Calculated properties

crystal; space group; method; remark; alloy formation enthalpy from the C2/m parent compounds Mg₅HgO₆ and Zn₅HgO₆ [meV/atom]
MgZn₄HgO₆; C2, #5; r²SCAN+D3(BJ)-ATM; doubtful: the cell and its end members may not have kept one structure; -0.154